1. tetragonal TaNi₁₂In₃ (space group P4/mmm): r2SCAN meta-GGA cell volume per atom 12 Å³/atom
2. tetragonal Ca₃CuN₂O (space group P4/mmm): HSE06 hybrid DFT (remark: without LO-TO splitting) highest-frequency Γ mode without LO–TO splitting 680 cm⁻¹
3. heterosite ferric phosphate: r²SCAN+U 1D u_rms(Fe) at 298 K 0.071 angstrom, 1D u_rms(P) at 298 K 0.066 angstrom, 1D u_rms(O) at 298 K 0.084 angstrom
4. CuGa3P2Te2 (space group P-4m2): PET-MAD-S 1.6 (machine-learned potential) minimum optical phonon frequency ω_min at the Γ point (imaginary modes negative) 56.35 cm⁻¹, lattice thermal conductivity at 300 K, averaged over x, y and z 11.88 W/(m·K), in-plane (⊥ c) lattice thermal conductivity at 300 K 13.40 W/(m·K), lattice thermal conductivity parallel to c (300 K) 8.847 W/(m·K), average lattice thermal conductivity of the isotopically pure crystal at 300 K 12.29 W/(m·K)
5. orthorhombic RbMgPdF₆ (space group Imma): HSE06 hybrid DFT maximum absolute site-projected moment within Pd spheres 0.60 μ_B
6. alpha-quartz silicon dioxide (space group P3₂21): r2SCAN meta-GGA G 44.2 GPa, Young's modulus 95.6 GPa, Poisson's ratio 0.08, density 2.63 g cm⁻³, bulk modulus −V(∂P/∂V) 37.8 GPa, elastic anisotropy (universal index) 0.90 [experiment: shear modulus 45.6 GPa (quartz, isotropic polycrystalline average), Young's modulus 76 GPa (quartz, single crystal, whisker, along whisker axis), Poisson's ratio 0.082 (trigonal, 293 K, polycrystal average from single-crystal data), density 2.65 g/cm³ (β-quartz (low-temperature form, trigonal), 293 K), bulk modulus 37 GPa (quartz, 298 K)]
7. rhombohedral Hg₅SeS₄ (space group R3m): r2SCAN meta-GGA G 14 GPa, Young's modulus 39 GPa
8. germanium, electron carriers: r²SCAN+SOC (remark: The undoped crystal's own electrons and holes change the coefficient by 10 μV/K or more up to 10¹⁸ per cm³ at 600 K and up to 10¹⁹ at 900 K, and the second set's often at heavier doping and lower temperature too. Those values hang on the gap, and on giving electrons and holes the same relaxation time. r2SCAN usually makes a gap too narrow. HSE06 gives these bands a gap of 0.69 eV) highest power factor normalised by the relaxation time at 300 K 14 ×10¹⁰ W/(m K² s), highest power factor normalised by the relaxation time at 600 K 52 ×10¹⁰ W/(m K² s), highest power factor normalised by the relaxation time at 900 K 110 ×10¹⁰ W/(m K² s)
9. tetragonal Ru₂Al₃ (space group I4/mmm): r2SCAN meta-GGA density of states at the Fermi level 0.23 per eV per atom
10. monoclinic HgTi₈Sn₁₅O₃₂ (space group Cm): r²SCANh cell volume per atom 15 Å³/atom
11. AgPtRhO4 (space group Imma): r2SCAN meta-GGA 1D u_rms(Ag) at 0 K 0.043 angstrom, 1D u_rms(Pt) at 0 K 0.025 angstrom, 1D u_rms(Rh) at 0 K 0.030 angstrom, 1D u_rms(O) at 0 K 0.050 angstrom
12. triclinic Fr₈CmO₆ (space group P1̄): r²SCAN+rVV10 total magnetization 6 μB per formula unit, magnetic polarization J 0.16 T